r2SCAN gives VTc2Ga (Fm-3m) a shear modulus of 94 GPa and a Young's modulus of 250 GPa.
PET-MAD-S 1.6 (machine-learned potential) predicts that ordered Ta0.5Nb0.5B (P-6m2, hexagonal) has a formation energy of -0.16 eV/atom.
r2SCAN with the coupling to phonons predicts that ScMo3B4 (Pmm2) has a Sommerfeld coefficient γ in r2SCAN of 6.03 mJ/(mol K²).
r2SCAN predicts that AlBN2 (P-4m2) (+2% biaxial strain in the (110) plane, other dimensions held) has a hole mass (harmonic mean over directions) of 0.683 m_e, an energy relative to the unstrained cell of 12.39 meV/atom and a mean in-plane stress, positive in tension of 12.10 GPa.
r2SCAN, of the electrons alone, at long wavelengths predicts that KScCr2O8 (P-3) has a refractive index of 1.840 and a birefringence of 0.133.
PBE predicts that NaGdO2 (sodium gadolinium oxide) (I41/amd, tetragonal) has a magnetic moment of 0.00 μB/atom.
r2SCAN gives MgCo2S4 (magnesium cobalt sulfide) (R-3m, rhombohedral) a density of 3.43 g/cm³, a cohesive energy of 3.90 eV/atom and a states at Fermi level of 0.106 per eV per atom.
r2SCAN gives ThAu2Ge2 (thorium gold germanide) (I4/mmm, tetragonal) a theoretical band gap of 0.00 eV.
PBEsol+DMFT at 600 K with J = 0.9 eV, paramagnetic predicts that RbRu2O5(OH) (Cm) (j: 0.9, double counting: following, kelvin: 600) has a paramagnet's gap by DMFT of 0.8 eV, a paramagnet's largest lasting local moment along one axis by DMFT of 2.4 μB and a largest instantaneous local moment along one axis by DMFT of 2.72 μB.
r2SCAN+U gives LiFeSnO4 (Pmc21) a magnetic moment of 0.00 μB/atom.
BLYP gives intermetallic AgAl (P-3m1, trigonal) (remark: doubtful) a density of states within about 0.2 eV of the Fermi level of 0.251 states/eV per atom.
r2SCAN gives LiLa2TaO6 (P21/c) a share of the lattice thermal conductivity that is tunnelling between modes at 300 K by the Boltzmann equation in r2SCAN of 23 %, a ratio of the lattice thermal conductivity in r2SCAN at 300 K in the best direction to that in the worst of 1.4, a lattice thermal conductivity in r2SCAN at 300 K in the worst direction of 1.73 W/(m K), a mean width of the phonons, as a share of their frequency, in r2SCAN at 300 K of 4.9 %, a lattice thermal conductivity in its best direction at 300 K by the Boltzmann equation in r2SCAN of 2.42 W/(m K) and a free path beyond which half of the heat is carried at 300 K by the Boltzmann equation in r2SCAN of 19.4 nm.
HSE06@PBE gives antifluorite Li2Te (at 3 GPa) a theoretical smallest direct gap of 4.436 eV.
Experimentally, Ti2GaN (P63/mmc) has a density of 5.75 g/cm³ (hexagonal, from lattice parameters). r2SCAN gives Ti2GaN MAX phase a density of 5.78 g/cm³, an energy above competing phases of -48 meV/atom, a cohesive energy of 5.57 eV/atom and a states at Fermi level of 0.41 per eV per atom.
PBE predicts that As substituting for Te (next to 3 Re) in MoRe3S4Te4 (R3m) (1 in 8) has a substitution energy of 0.40 eV.
HSE06@PBE predicts that Al8C4S3O (R3m, rhombohedral) (+1.5% biaxial strain in the (0001) plane) has a theoretical band gap of 1.27 eV.